compound	symmetry	system	theory	tensile surface stress averaged over directions [N/m]
hexagonal AuEuSb	P6_3/mmc, hexagonal	(10-10) surface plane, outermost layer half a plane of Eu, subsurface AuSb	r2SCAN+rVV10	-0.1
orthorhombic ZnTa3N	Cmcm, orthorhombic	(130) surface plane, outermost layer Zn, subsurface Ta	DFT (r2SCAN)	2.9
monoclinic PtNi2	C2/m, monoclinic	(100) surface plane, outermost layer half a plane of Ni, subsurface NiPt	DFT (r2SCAN)	1.9
monoclinic In3Rh2Y2	C2/m, monoclinic	(010) surface plane, outermost layer In3Rh2Y2, subsurface In3Rh2Y2	DFT (r2SCAN)	1.6
orthorhombic Zn5RuSc6	Cmmm, orthorhombic	(100) surface plane, outermost layer Zn5RuSc6, subsurface Zn5RuSc6	DFT (r2SCAN)	1.3
rhombohedral Sn4Ni3	R-3m, rhombohedral	(0001) surface plane, outermost layer Sn, subsurface Ni	DFT (r2SCAN)	0.8
orthorhombic Mn2TaB4	Immm, orthorhombic	(001) surface plane, outermost layer Mn, subsurface B	DFT (r2SCAN)	-0.7
monoclinic barium iridium trioxide (BaIrO3)	C2/c, monoclinic	(001) surface plane, outermost layer half a plane of Ir, subsurface O	DFT (r2SCAN)	-0.9